First-principles data

DFT (PBE) run on WRe₂B (Cmcm) finished: cell volume (16 atoms) = 204.5 Å³
r²SCAN+U+rVV10 run on FeZrF7 (Fddd) finished: cell volume = 1832 Å³, number of atoms in the cell = 144
rev-vdW-DF2 run on AlB3N4 (Pmm2) finished: cell volume (8 atoms) = 79.72 Å³, volume per atom = 9.965 Å³
r²SCAN+rVV10 run on Tl₃Cr₂PaSe₆ (C2/m) finished: cell volume = 609.6 Å³, number of formula units Z = 2, volume per atom = 25.40 Å³
hybrid DFT (HSE06) run on Rh5NiAl6 (Cmmm) finished: cell volume (Z = 2) = 309.9 Å³
r²SCAN+rVV10 run on InAlSb2 (Pna21) finished: cell volume = 507.4 Å³, number of formula units Z = 4
r²SCAN+rVV10 run on Rb₂CrNp₂S₆ (C2/m) finished: cell volume = 608.3 Å³, number of atoms in the cell = 22
DFT (PBEsol) run on ScCrIr₆ (P4/mmm) finished: cell volume (8 atoms) = 112.9 Å³
DFT (r2SCAN) run on RhGa₃ (Cmcm) finished: cell volume = 249.6 Å³, number of atoms in the cell = 16, volume per atom = 15.60 Å³
r²SCAN+rVV10 run on Se₁₁S (C2) finished: cell volume (Z = 2) = 639.6 Å³
DFT (PBEsol) run on HfZrO₄ (R-3m) finished: cell volume (hexagonal axes) = 192.5 Å³, number of atoms in the cell = 18
rev-vdW-DF2 run on SbN (C2/m) finished: cell volume = 255.1 Å³, number of formula units Z = 4
MACE-MPA-0 (machine-learned potential) run on Zr₂GaS₄ (P2/m) finished: cell volume (7 atoms) = 165.6 Å³
rev-vdW-DF2 run on HfZrSe2Te2 (P-3m1) finished: cell volume = 164.6 Å³, number of formula units Z = 1
MACE-MPA-0 (machine-learned potential) run on Fe₆CoNi₅ (P4/mmm) finished: cell volume = 137.1 Å³, number of atoms in the cell = 12, volume per atom = 11.42 Å³
PBE+D3(BJ) run on Janus SnSSe (P3m1) finished: cell volume = 71.77 Å³, number of formula units Z = 1, volume per atom = 23.92 Å³
DFT (r2SCAN) run on NaVTeO₆ (Ima2) finished: cell volume (Z = 4) = 500.0 Å³
DFT (PBEsol) run on anatase-type ZrO₂ finished: cell volume = 169.1 Å³, number of atoms in the cell = 12
DFT (PBEsol) run on Nb3S4 (P63/m) finished: cell volume = 263.2 Å³, number of atoms in the cell = 14, volume per atom = 18.80 Å³
DFT (r2SCAN) run on WCo (Pmma) finished: cell volume = 51.41 Å³, number of formula units Z = 2, volume per atom = 12.85 Å³
PET-MAD-S 1.6 (machine-learned potential) run on RbNaCdSnCl₆ (R3) finished: cell volume (hexagonal axes) = 866.6 Å³, number of formula units Z = 3
DFT (r2SCAN) run on PdNi3Ge2Si2 (Pm) finished: cell volume = 106.7 Å³, number of formula units Z = 1
PET-MAD-S 1.6 (machine-learned potential) run on LaH₂F (P4/mmm) finished: cell volume = 102.9 Å³, number of formula units Z = 1
hybrid DFT (HSE06) run on GeO2 (R3) finished: cell volume (hexagonal axes) = 489.5 Å³, number of formula units Z = 9
hybrid DFT (HSE06) run on Sn₂PbMg₂Se₂Te₃ (Immm) finished: cell volume (Z = 2) = 566.4 Å³
DFT (PBEsol) run on E-phase TiNiSi finished: cell volume = 153.6 Å³, number of atoms in the cell = 12
rev-vdW-DF2 run on Ge₂S₃Se (Pm) finished: cell volume = 125.1 Å³, number of atoms in the cell = 6, volume per atom = 20.84 Å³
optB88-vdW run on LaCO (C2/m) finished: cell volume = 207.8 Å³, number of formula units Z = 4, volume per atom = 17.32 Å³
HSE12s run on Sc₂Pd₂CuAu (Amm2) finished: cell volume (12 atoms) = 204.1 Å³
DFT (r2SCAN) run on NiIrAs2Se2 (P21) finished: cell volume (12 atoms) = 207.8 Å³
PET-MAD-S 1.6 (machine-learned potential) run on TlSbF₆ (R-3) finished: cell volume (hexagonal axes, 24 atoms) = 388.2 Å³
MACE-MPA-0 (machine-learned potential) run on BaSrLaNbO₆ (Cm) finished: cell volume (20 atoms) = 322.7 Å³